Computed values

HSE06 predicts that InGaPSb (Pmm2) (+3% uniaxial strain along [100]) has a distance from Sb to its farthest first-shell neighbor of 2.780 Å and a mean transverse strain ε_trans of -0.750 %.